Computed values

K2PtSe2 (Immm), +1.5% shear strain between [100] and [010] | HSE | computed smallest direct gap: 2.613 eV
S1 Se1 Sn1 Sr1 (Pmm2) | DFT-LDA | computed smallest direct gap: 0.542 eV
Cs2 Pt1 (Fm-3m) | LC-ωPBE | computed smallest direct gap: 6.260 eV
LuOBiS2 (P4/nmm), on the lattice of CeOBiS2 | r²SCAN+D3(BJ) | computed smallest direct gap: 0.944 eV
Cd2 Hg2 Se5 Zn1 (Cm), (001)-plane biaxial strain: +0.75% | HSE | computed smallest direct gap: 0.838 eV | energy relative to the unstrained cell: 0.628 meV/atom | mean in-plane stress, positive in tension: 0.479 GPa
Ba4 C2 Cu1 Li1 O10 (I-42m) | M06-2X | computed smallest direct gap: 6.589 eV
CsGeO6I (P312), on the lattice of RbGeO6I | HSE | computed smallest direct gap: 4.888 eV
Na3SbS2Se2 (Fmm2) | r²SCANh | computed smallest direct gap: 2.566 eV